KLiIBr in P3m1
functional: r2SCAN+rVV10
ab-plane effective electron mass: 0.35 m_e
electron m* (∥ c): 0.46 m_e

tetragonal SnBaNa2S4 in I-42m
functional: r2SCAN+rVV10
ab-plane effective electron mass: 0.44 m_e
electron m* (∥ c): 0.47 m_e

trigonal BiInCsH in P3m1
functional: r2SCAN+rVV10
ab-plane effective electron mass: 0.031 m_e
electron m* (∥ c): 0.61 m_e

orthorhombic SnSr3S4 in Pmmm
functional: r2SCAN+rVV10
electron m* (∥ b): 0.078 m_e
m_e*[100]: 2.6 m_e
electron m* (∥ c): 30 m_e

tetragonal Fe8Ba6S15 in I4/m
functional: r2SCAN
ab-plane effective electron mass: 8.3 m_e
electron m* (∥ c): 3.5 m_e

monoclinic Ag5LiCl6 in C2/m
functional: r2SCAN
electron m* at 6° relative to [10−1]: 0.33 m_e
electron effective mass perpendicular to that direction: 0.32 m_e

rhombohedral magnesium gallium selenide in R-3m
functional: r2SCAN+rVV10
ab-plane effective electron mass: 0.13 m_e
electron m* (∥ c): 0.21 m_e

monoclinic Sb2TeS2 in C2/m
functional: r2SCAN+rVV10
electron m* (∥ b): 0.41 m_e
electron effective mass at 22° from the normal to the bc plane: 0.59 m_e
electron m* at 20° relative to [10−1]: 1.3 m_e

monoclinic Cu3NaF7 in C2/c
functional: r2SCAN
electron m* at 16° relative to [10−1]: 2.4 m_e
electron m* at 19° relative to [101]: 20 m_e
electron m* (∥ b): 20 m_e

Ba3O2Cl2 in C2/m
functional: r2SCAN+rVV10
electron m* at 15° relative to [101]: 0.44 m_e
electron m* (∥ b): 0.49 m_e
electron m* at 21° relative to [10−1]: 0.55 m_e

triclinic C13H21Cl2Ir in P-1
functional: r2SCAN+rVV10
electron effective mass at 12° from the normal to the bc plane: 2.0 m_e
m_e* at 9° from b: 4.2 m_e
effective mass of electrons at an angle of 8° to the normal of the ab plane: 15 m_e

monoclinic C2H3N5O2 in P21/c
functional: r2SCAN+rVV10
electron m* (∥ b): 3.1 m_e